Computed values

Compound	Space group	Functional	Heat of formation [eV/atom]
TaAu	Cmme, no. 67	DFT-PBEsol	-0.12